1. TiCu₂MgTe₄ in I4̄2m, No. 121: PET-OMat-S+D3(BJ) (machine-learned potential) volume of the unit cell (16 atoms) 446.6 Å³, volume per atom 27.91 Å³
2. Rh₃Tc₄B₄ in Fmmm, No. 69: DFT-r2SCAN volume of the unit cell (44 atoms) 499.8 Å³
3. C₆H₄F₄Cl₂N₂ in P1̄, No. 2: rVV10 unit cell volume 227.5 Å³, number of formula units Z 1, volume per atom 12.64 Å³
4. zinc-blende aluminium phosphide in F4̄3m, No. 216: PET-OMat-S (machine-learned potential) unit cell volume (Z = 4) 167.1 Å³, volume per atom 20.89 Å³
5. LaAuS2 in Pc: DFT-HSE06 (remark: doubtful) unit-cell volume 228.8 Å³, number of formula units Z 2, volume per atom 28.60 Å³
6. Zn₇MgTe₈O₃₂ in C2, No. 5: r2SCANh volume of the conventional unit cell 1059 Å³, number of formula units Z 2
7. Pd₃Co₅ in P3m1, No. 156: MEAM (force field) unit cell volume 100.8 Å³, number of atoms in the cell 8, volume per atom 12.60 Å³
8. NaLi10Ca4NbSi4S20 in I222: r2SCAN+rVV10 cell volume 1560 Å³, number of formula units Z 2
9. Al₂GaTa in I4/mmm, No. 139: DFT-HSE06 cell volume 125.5 Å³, number of atoms in the cell 8, volume per atom 15.69 Å³
10. Sr4Ti3O10 in I4/mmm: DFT-HSE06 unit cell volume (34 atoms) 425.7 Å³
11. Pb₇Se₅Te₂ in R3m, No. 160: DFT-PBEsol volume of the unit cell (hexagonal axes, 42 atoms) 1613 Å³
12. OsBaO₅ in P4, No. 75: r2SCAN+rVV10 unit cell volume 106.5 Å³, number of atoms in the cell 7